Simulation summary

formula, symmetry, case, theory, result
hexagonal Y2In(11-20) slab, "P63/mmc, hexagonal", -, r²SCAN+rVV10, E_surf 1.10 J/m²
monoclinic K2NbCl4F2, "C2/m, monoclinic", -, r²SCAN+rVV10, energy above the convex hull 0.0 meV per atom; atomisation energy per atom 4.17 eV atom⁻¹; crystallographic density Dx 2.78 g cm⁻³
orthorhombic BaLaAgTeS2, "Cmcm, orthorhombic", -, r²SCAN and r²SCAN+rVV10, electronic contribution to the dielectric constant 5.90; ionic part of the relative permittivity 8.17; refraction index 2.43; Δn 0.200; sub-bandgap reflectance 0.174; electronic polarisability 26.9 Å³ per formula unit
orthorhombic Mn2NF, "Cmcm, orthorhombic", -, r2SCAN meta-GGA, crystallographic density Dx 4.97 g cm⁻³; decomposition energy (negative if stable) 70 meV per atom; atomisation energy per atom 4.41 eV atom⁻¹; electronic density of states at the Fermi level N(EF) 0.25 per eV per atom
ZrV6Ge6, P6/mmm, -, r2SCAN meta-GGA, unscreened intraband plasma energy 2.42 eV; unscreened plasma energy (minimum over polarisation directions) 2.18 eV; first (lowest) plasmon energy 19.34 eV; solar absorptance of an opaque sample 46 %; T_lum (film thickness 10 nm) 25 %; width of the hyperbolic region 0.00 eV
orthorhombic Rb2ZnH4, "Pnma, orthorhombic", -, r2SCAN meta-GGA, Rb RMS displacement per axis at 0 K 0.056 angstrom; Zn RMS displacement per axis at 0 K 0.054 angstrom; H RMS displacement per axis at 0 K 0.166 angstrom
orthorhombic SrAl3CmO7, "Cmm2, orthorhombic", -, r2SCAN meta-GGA, M_tot 0.00 μB per formula unit
monoclinic Cu2HgSiTeS3, "Cm, monoclinic", -, r2SCAN meta-GGA, stiffness matrix element C46 -1.7 GPa
monoclinic YAl3N4, "Cm, monoclinic", p-type carriers, r²SCAN + spin-orbit coupling, thermoelectric power at 300 K and a carrier density of 1e+18 cm⁻³ 690 μV/K; thermoelectric power at 300 K and a carrier density of 1e+19 cm⁻³ 492 μV/K; thermoelectric power at 300 K and a carrier density of 1e+20 cm⁻³ 294 μV/K; thermoelectric power at 300 K and a carrier density of 1e+21 cm⁻³ 102 μV/K
triclinic CsTaVS5, "P-1, triclinic", -, r²SCAN+rVV10, 5p-projected electron count per Cs site in the occupied bands 6.0; DOS-weighted average of E − E_VBM over occupied Cs 5p states -8.05 eV; 5d-projected electron count per Ta site in the occupied bands 3.5; 3d-projected electron count per V site in the occupied bands 3.7; DOS-weighted average of E − E_VBM over occupied V 3d states -2.62 eV; 3p-projected electron count per S site in the occupied bands 4.6
Li6VCl8 Suzuki phase, -, -, r²SCAN+U, calculated min. direct gap 3.44 eV
Y3Zn4Ga2, C2/m, -, r2SCAN meta-GGA, width of the hyperbolic region 0.00 eV; average interband contribution to Im(ε) in the 800–2500 nm range 27
orthorhombic Ca3Sn2S7, "Pbam, orthorhombic", -, r²SCAN shifted to the HSE06 gap, calculated absorption onset relative to the band gap 0.42 eV; direct-transition absorption onset at α = 10 × 10⁴ cm⁻¹ 2.92 eV; α_direct at λ = 589 nm 3.0 per μm; photovoltaic efficiency limit of a 0.5 μm film from direct optical transitions 19.5 %
orthorhombic MoRu6Al5(011) slab, "Immm, orthorhombic", "Al-terminated, with Ru, Al, Ru, Al, Ru and Mo beneath", r2SCAN meta-GGA, work function φ 4.20 eV
orthorhombic MgPt2Ni, "Cmmm, orthorhombic", -, mBEEF, formation enthalpy -0.56 eV atom⁻¹
triclinic HgCr2(P2O7)2, "P-1, triclinic", -, r²SCAN+U, Néel temperature 7.0 K; mean-field ordering temperature 10 K; Curie–Weiss temperature 1.6 K; spin-wave bandwidth 2.7 meV; maximum magnon velocity 0.66 km/s; smallest spin wave velocity 0.23 km/s